crystal, symmetry, method, result
Rb3Dy3TeS8, R-3m, r2SCAN+rVV10, "electrons per atom (filled shells, S 3p) 4.8; band centre from the valence band top (filled shells, S 3p) -1.79 eV"
tetragonal Tl2CuPdF6, No. 139, r2SCAN+U, "electrons per atom (filled shells, Tl 6s) 1.9; band centre from the valence band top (filled shells, Tl 6s) -2.48 eV; electrons per atom (filled shells, Tl 6p) 0.4; band centre from the valence band top (filled shells, Tl 6p) -3.81 eV; electrons per atom (filled shells, Cu 3d) 9.1; band centre from the valence band top (filled shells, Cu 3d) -3.52 eV"